| compound | symmetry | method | unit cell volume [Å³] | number of atoms in the cell | volume per atom [Å³] |
|---|---|---|---|---|---|
| B2 FeCo | Pm-3m | PET-OMat-S (machine-learned potential) | 22.95 | 2 | 11.48 |